{"formula": "(10-110)-oriented CaSn4Te5 surface", "sg": "R-3m, No. 166", "case": "against: InP", "xc": "r²SCAN+rVV10", "surface semilocal ionization energy [eV]": 3.89, "surface EA (semi-local DFT) [eV]": 3.45}